Computed values

Calculations on Sn$_{2}$NiY [Pnma, no. 62] with r2SCAN yield an Y 4d PDOS at E$_{F}$ (states/eV/Y atom) of 0.42, a Ni 3d PDOS at E$_{F}$ (states/eV/Ni atom) of 0.32, a Sn 5s PDOS at E$_{F}$ (states/eV/Sn atom) of 0.031 and a Sn 5p PDOS at E$_{F}$ (states/eV/Sn atom) of 0.23.
Calculations on Al$_{2}$ZnY$_{4}$Li [R$\bar{3}$m, no. 166] with r2SCAN yield an Y 4d PDOS at E$_{F}$ (states/eV/Y atom) of 1.26, a Zn 3d PDOS at E$_{F}$ (states/eV/Zn atom) of 0.017 and an Al 3p PDOS at E$_{F}$ (states/eV/Al atom) of 0.13.
Calculations on InCaBaN [Cmcm, no. 63] with r²SCAN+rVV10 yield a Ba 5d PDOS at E$_{F}$ (states/eV/Ba atom) of 0.25, a Ca 3d PDOS at E$_{F}$ (states/eV/Ca atom) of 0.051, an In 5s PDOS at E$_{F}$ (states/eV/In atom) of 0.014, an In 5p PDOS at E$_{F}$ (states/eV/In atom) of 0.78 and a N 2p PDOS at E$_{F}$ (states/eV/N atom) of 0.17.
Calculations on La2MgCu4Zn3 [P-4m2] with r2SCAN yield a La 5d PDOS at E$_{F}$ (states/eV/La atom) of 1.50, a La 4f PDOS at E$_{F}$ (states/eV/La atom) of 0.14, a Cu 3d PDOS at E$_{F}$ (states/eV/Cu atom) of 0.097 and a Zn 3d PDOS at E$_{F}$ (states/eV/Zn atom) of 0.010.
Calculations on SnIr$_{2}$BaSb [P2$_{1}$/m, no. 11] with r2SCAN yield a Ba 5d PDOS at E$_{F}$ (states/eV/Ba atom) of 0.54, an Ir 5d PDOS at E$_{F}$ (states/eV/Ir atom) of 0.80, a Sn 5s PDOS at E$_{F}$ (states/eV/Sn atom) of 0.048, a Sn 5p PDOS at E$_{F}$ (states/eV/Sn atom) of 0.56, a Sb 5s PDOS at E$_{F}$ (states/eV/Sb atom) of 0.059 and a Sb 5p PDOS at E$_{F}$ (states/eV/Sb atom) of 0.40.
Calculations on HoCuPb [P63/mmc] with r2SCAN yield a Ho 5d PDOS at E$_{F}$ (states/eV/Ho atom) of 0.58, a Cu 3d PDOS at E$_{F}$ (states/eV/Cu atom) of 0.082, a Pb 6s PDOS at E$_{F}$ (states/eV/Pb atom) of 0.009 and a Pb 6p PDOS at E$_{F}$ (states/eV/Pb atom) of 0.15.
With r2SCAN, we obtain for Au$_{4}$HfCa [P4/mmm, no. 123] a Ca 3d PDOS at E$_{F}$ (states/eV/Ca atom) of 0.29, a Hf 5d PDOS at E$_{F}$ (states/eV/Hf atom) of 0.83 and an Au 5d PDOS at E$_{F}$ (states/eV/Au atom) of 0.041.
Calculations on Ga$_{3}$AgMg$_{4}$ [Pmma, no. 51] with r2SCAN yield an Ag 4d PDOS at E$_{F}$ (states/eV/Ag atom) of 0.038, a Ga 4s PDOS at E$_{F}$ (states/eV/Ga atom) of 0.092 and a Ga 4p PDOS at E$_{F}$ (states/eV/Ga atom) of 0.43.